Q: What does PBEsol give for RuCo₄NiPt₂ (R3̄m)?
A: The volume is 12.2 Å³/atom.

Task: estimate the HSE06 result for Mg2Pd3Sb (P-3m1) (+2.4% biaxial strain in the (0001) plane, other dimensions held).
Answer: lowest optical phonon at the zone centre (negative if imaginary) 59.92 cm⁻¹

Q: What does r²SCAN give for D88 Zr₅Si₃ (at 300 K)?
A: The frequency below which heat is carried (50%) is 71 cm-1 and the frequency below which heat is carried (90%) is 197 cm-1.

Q: What does r2SCAN+rVV10 give for P63/mmc Re(10-10) on R-3m B6O(10-11) (remark: this method failed a lab check: work of separation)?
A: The work of separation is 3.94 J/m².

Task: estimate the rVV10 result for rock-salt lead sulfide (+3% uniaxial strain along [110], other dimensions held).
Answer: energy relative to the unstrained cell 6.827 meV/atom and uniaxial stress, positive in tension 2.589 GPa

Task: estimate the r²SCAN result for inverse perovskite lithium barium fluoride (at 300 K).
Answer: median free path (heat carriers) 5.4 nm, median speed (heat carriers) 2.5 km/s and median lifetime (heat carriers) 2.3 ps

Task: estimate the PBEsol+D3(BJ) result for antimony replacing selenium (4-fold site) in RbAgSe₃ (C2/c) (1 in 18).
Answer: net spin moment of the cell 1 μB and largest spin moment on one atom 0.549 μB

Q: What does PET-OMat-S (machine-learned potential) give for Hf₃Ta₃Sn₂ (R32)?
A: The formation energy is -0.09 eV/atom.